DFT results

## BaCaTi2O6 (R3m)
rigid-ion Morse (force field) results
remark: doubtful
volume of the conventional unit cell (hexagonal axes): 364.7 Å³
number of atoms in the cell: 30

## IrCu$_2$Al$_4$ (No. 65)
LDA results
volume of the unit cell: 195.1 Å³
number of formula units Z: 2

## LiAlS2 (R3m)
SevenNet-l3i5 (machine-learned potential) results
volume of the conventional unit cell (hexagonal axes, 12 atoms): 211.9 Å³

## ThNa₂Br₆ (Pnnm)
r2SCAN+rVV10 results
unit cell volume (Z = 2): 592.9 Å³
volume per atom: 32.94 Å³